With DFT (PBEsol), we obtain for Sc₂Ti₂BiSb (#63) a unit cell volume (24 atoms) of 500.1 Å³ and a volume per atom of 20.84 Å³.
Calculations on Ta₂W₂TiC₅ (#139) with DFT (PBEsol) yield a conventional cell volume (20 atoms) of 209.2 Å³.